DFT results

Task: estimate the r2SCAN+rVV10 result for 1T-S2Ti.
Answer: cell volume V (3 atoms) 57.84 Å³ and volume per atom 19.28 Å³

Q: What does PBE give for HfS8Sn2Ti (C2/m, No. 12)?
A: The cell volume V (24 atoms) is 558.4 Å³.

Q: What does r2SCANh give for Ba3Nb5O14N (Pc)?
A: The cell volume V is 643.5 Å³, the number of formula units Z is 2 and the volume per atom is 13.99 Å³.

Task: estimate the r2SCAN+rVV10 result for Ba2CuNi2 (R-3m, No. 166).
Answer: cell volume V (hexagonal axes, Z = 3) 416.1 Å³